M-type hexaferrite PbFe₁₂O₁₉ was studied in MS2, where its cell volume (Z = 2) equals 587.5 Å³.
MoWSSe3 [P3m1] was studied in PBE+D3(BJ), where its cell volume (6 atoms) equals 115.0 Å³.
Zn₃P₂S₈ [P4̄n2] was studied in PBEsol, where its cell volume equals 539.2 Å³ and its number of atoms in the cell equals 26.
Within r²SCAN, Ag₂Hf₃OF₁₂ [R3̄m] is found to have a cell volume (hexagonal axes, Z = 6) of 1352 Å³ and a volume per atom of 12.52 Å³.
Within MACE-MPA-0 (machine-learned potential), InGaAl₂N₄ [Pm] is found to have a cell volume of 96.94 Å³ and a number of atoms in the cell of 8.
Au₂Ag₃ [R3̄m] was studied in r2SCAN+SOC, where its cell volume (hexagonal axes) equals 258.8 Å³ and its number of formula units Z equals 3.
CdSnGePAs [P1] was studied in HSE06, where its cell volume (5 atoms) equals 120.4 Å³.
Within PBEsol, CaCoGe₂ [Cmcm] is found to have a cell volume (16 atoms) of 285.0 Å³.
Within HSE06, RhPdCuAl [F4̄3m] is found to have a cell volume of 211.6 Å³ and a number of atoms in the cell of 16.
HfSe [P6₃/mmc] was studied in PBEsol, where its cell volume equals 74.62 Å³ and its number of formula units Z equals 2.
Within HSE06, Ir₄Al₅ [P1̄] is found to have a cell volume (9 atoms) of 128.8 Å³.
LiBaPuS3 [Cmcm] was studied in r²SCAN, where its cell volume equals 593.0 Å³ and its number of atoms in the cell equals 24.
Bi₇Ta₃O₁₈ [C2/m] was studied in r²SCAN, where its cell volume equals 1634 Å³ and its number of atoms in the cell equals 112.
Within PBEsol, BaGaAlS₄ [P4/nbm] is found to have a cell volume (14 atoms) of 348.8 Å³.
Pd₄Pt₄Bi [I4/mmm] was studied in r²SCAN, where its cell volume equals 287.8 Å³, its number of formula units Z equals 2 and its volume per atom equals 15.99 Å³.
NiPt₂Sn₃ [P6₃/mmc] was studied in r²SCAN, where its cell volume equals 230.0 Å³ and its number of formula units Z equals 2.
Within BEEF-vdW, Ba₂N₂Br [C2/c] is found to have a cell volume (Z = 4) of 519.8 Å³ and a volume per atom of 25.99 Å³.
Within r2SCAN+U, Li₅Ni₂F₁₂ [P312] is found to have a cell volume of 178.8 Å³ and a number of atoms in the cell of 19.
Within PBEsol, BaSr₂Sc₂O₆ [I4/mmm] is found to have a cell volume of 339.9 Å³, a number of formula units Z of 2 and a volume per atom of 15.45 Å³.
Rh₂CuNi₃ [Cmmm] was studied in r²SCAN, where its cell volume equals 144.2 Å³ and its number of formula units Z equals 2.
NaCuPO₄ [P2₁/c] was studied in r2SCAN+U, where its cell volume equals 305.8 Å³ and its number of formula units Z equals 4.
Within r²SCAN, Cu₂Au₈Ge [Immm] is found to have a cell volume of 371.1 Å³ and a number of atoms in the cell of 22.
Within r2SCAN+rVV10, Rb₂Cu(O₂)Cl₄ [I4/mmm] is found to have a cell volume (18 atoms) of 461.0 Å³.
KSnAs [P63mc] was studied in PET-OMAD-S (machine-learned potential), where its cell volume equals 184.6 Å³ and its number of atoms in the cell equals 6.
SnTiTe4 [P2/m] was studied in LDA, where its cell volume equals 171.5 Å³ and its number of atoms in the cell equals 6.
Within HSE06, ScAlO3 [P63/mmc] is found to have a cell volume (10 atoms) of 103.1 Å³.
PtRhB₂ [F222] was studied in HSE06, where its cell volume (16 atoms) equals 212.3 Å³.
Within optB88-vdW, SnHfO₃ [R3̄] is found to have a cell volume (hexagonal axes, 30 atoms) of 526.3 Å³ and a volume per atom of 17.54 Å³.
PtHgS₂ [P3m1] was studied in MACE-MPA-0 (machine-learned potential) (remark: doubtful: it relaxed to a cell whose proportions differ from the given one's by over 8%), where its cell volume equals 101.2 Å³ and its number of formula units Z equals 1.
Within r2SCAN+rVV10, Pb₄TeBr₆ [Cm] is found to have a cell volume of 685.7 Å³, a number of atoms in the cell of 22 and a volume per atom of 31.17 Å³.
Within r2SCAN+U, elpasolite Rb₂NaCrF₆ is found to have a cell volume of 592.0 Å³ and a number of atoms in the cell of 40.
NaAg2ScCl6 [R-3] was studied in LDA, where its cell volume (hexagonal axes, 30 atoms) equals 663.7 Å³.